Simulation summary

Q: What does r²SCAN+rVV10 give for skutterudite cobalt triphosphide?
A: The unit cell volume (Z = 8) is 452.2 Å³.

Q: What does PBE give for ScGa2B3N6 [P3m1, trigonal]?
A: The unit cell volume (Z = 1) is 110.3 Å³.

Task: estimate the PBEsol result for CoBe [Pm-3m, cubic].
Answer: unit cell volume 17.09 Å³, number of atoms in the cell 2 and volume per atom 8.543 Å³

Task: estimate the PBEsol result for W3Ti2 [C2/m, monoclinic].
Answer: unit cell volume 156.3 Å³ and number of atoms in the cell 10

Q: What does r²SCAN give for AuZnO2 [R-3m, rhombohedral]?
A: The unit cell volume (hexagonal axes, 12 atoms) is 145.6 Å³.

Q: What does PET-OMat-S (machine-learned potential) give for Hg3CaSTe3 [Amm2, orthorhombic]?
A: The unit cell volume is 581.7 Å³, the number of atoms in the cell is 16 and the volume per atom is 36.36 Å³.

Task: estimate the r²SCAN result for Sn3GeO8 [P21/c, monoclinic].
Answer: unit cell volume 272.4 Å³ and number of formula units Z 2

Task: estimate the PET-MAD-S 1.6+D3(BJ) (machine-learned potential) result for HfSi2S6 [P-31m, trigonal].
Answer: unit cell volume 180.4 Å³ and number of formula units Z 1

Q: What does PBEsol give for GaZnRhIr [F-43m, cubic]?
A: The unit cell volume (Z = 4) is 213.6 Å³ and the volume per atom is 13.35 Å³.

Task: estimate the r²SCAN+rVV10 result for Al8O7Cl8 [P-1].
Answer: unit cell volume (46 atoms) 702.4 Å³ and volume per atom 15.27 Å³

Task: estimate the PBE result for Mg3In [R-3m].
Answer: unit cell volume (hexagonal axes, Z = 12) 1094 Å³

Task: estimate the r²SCAN+D3(BJ) result for 4H-gallium selenide.
Answer: unit cell volume 391.7 Å³, number of formula units Z 8 and volume per atom 24.48 Å³

Task: estimate the PBE result for Ni3GeS4O [P-6m2].
Answer: unit cell volume 139.9 Å³ and number of formula units Z 1

Task: estimate the PBEsol result for ScBC [P63/mmc].
Answer: unit cell volume (Z = 2) 52.38 Å³

Task: estimate the r²SCAN result for In3Ba2Ge [Pmm2, orthorhombic].
Answer: unit cell volume (6 atoms) 203.4 Å³

Task: estimate the r²SCAN+D3(BJ)-ATM result for BiInO2 [R-3m, rhombohedral].
Answer: unit cell volume (hexagonal axes, Z = 3) 199.9 Å³

Q: What does PBEsol give for SnAg4Ca2Ge3 [Amm2, orthorhombic]?
A: The unit cell volume is 417.6 Å³ and the number of atoms in the cell is 20.

Q: What does PET-OMat-S (machine-learned potential) give for Nb7MoN8 [P2/m, monoclinic]?
A: The unit cell volume is 175.7 Å³ and the number of formula units Z is 1.

Q: What does CHGNet 0.3.0+D3(BJ) (machine-learned potential) give for HgCd7S8 [Cm, monoclinic]?
A: The unit cell volume is 812.9 Å³, the number of formula units Z is 2 and the volume per atom is 25.40 Å³.

Q: What does HSE06 give for ZnSr2Sb2 [Ibam, orthorhombic]?
A: The unit cell volume (20 atoms) is 641.3 Å³ and the volume per atom is 32.06 Å³.

Task: estimate the r²SCAN+rVV10 result for FeSeBr7 [Pc, monoclinic].
Answer: unit cell volume 599.6 Å³ and number of atoms in the cell 18

Task: estimate the r²SCAN+rVV10 result for BiTbTl2Se4 [P2/m, monoclinic].
Answer: unit cell volume (8 atoms) 233.1 Å³ and volume per atom 29.14 Å³

Task: estimate the r²SCAN result for FeAsSe [Pmn21].
Answer: unit cell volume (6 atoms) 97.50 Å³

Task: estimate the HSE06 result for Mg3Hg2S2Te3 [Imm2, orthorhombic].
Answer: unit cell volume (20 atoms) 593.4 Å³

Task: estimate the PBEsol result for Tl4GeSb2Te [I-42m, tetragonal].
Answer: unit cell volume (16 atoms) 570.7 Å³

Q: What does r²SCAN+U give for Fe3O2F5 [Cc]?
A: The unit cell volume is 449.6 Å³, the number of formula units Z is 4 and the volume per atom is 11.24 Å³.

Q: What does r²SCAN+U give for RhMnLaO4 [P4/nmm, tetragonal]?
A: The unit cell volume (14 atoms) is 178.4 Å³.

Task: estimate the r²SCAN result for CsSiO6I [P312, trigonal].
Answer: unit cell volume 143.0 Å³ and number of atoms in the cell 9

Q: What does TM give for YLaO2Te [I4mm, tetragonal]?
A: The unit cell volume is 204.0 Å³, the number of formula units Z is 2 and the volume per atom is 20.40 Å³.

Q: What does rev-vdW-DF2 give for RbHS·H2O [Cmc21, orthorhombic]?
A: The unit cell volume (Z = 4) is 395.3 Å³.

Task: estimate the MACE-MPA-0 (machine-learned potential) result for fluorite-type tin dioxide [Fm-3m, cubic].
Answer: unit cell volume (Z = 4) 132.4 Å³

Q: What does r²SCAN give for VHfAs [P4/nmm, tetragonal]?
A: The unit cell volume (Z = 2) is 96.84 Å³ and the volume per atom is 16.14 Å³.